Simulation summary

Within DFT (r2SCAN), tetragonal barium tungsten molybdenum oxide (Ba2WMoO8) (I-4, no. 82) is found to have a volume of the unit cell of 403.2 Å³ and a number of atoms in the cell of 24.
Within DFT (r2SCAN), tetragonal hafnium zirconium titanium arsenide (Hf6ZrTiAs2) (P4/mmm, no. 123) is found to have a volume of the unit cell (10 atoms) of 240.0 Å³.
Within AM05, stannite Cu2ZnSiTe4 is found to have a volume of the unit cell of 419.5 Å³ and a number of formula units Z of 2.
monoclinic Cu2ZnSiO4 (Pc, no. 7) was studied in DFT (r2SCAN), where its volume of the unit cell equals 178.6 Å³ and its number of formula units Z equals 2.
Within DFT (r2SCAN), orthorhombic ruthenium gallium germanide (Ru6Ga5Ge) (Cmmm, no. 65) is found to have a volume of the unit cell of 323.5 Å³ and a number of atoms in the cell of 24.
cubic intermetallic MgTiIrGa (F-43m, no. 216) was studied in DFT (r2SCAN), where its volume of the unit cell (Z = 4) equals 243.8 Å³.
monoclinic lanthanum scandium yttrium oxide (La2ScYO6) (P21/c, no. 14) was studied in DFT (r2SCAN), where its volume of the unit cell (Z = 2) equals 285.9 Å³.
rhombohedral cesium scandium sulfide (CsScS2) (R-3m, no. 166) was studied in rSCAN, where its volume of the unit cell (hexagonal axes, Z = 3) equals 310.3 Å³ and its volume per atom equals 25.86 Å³.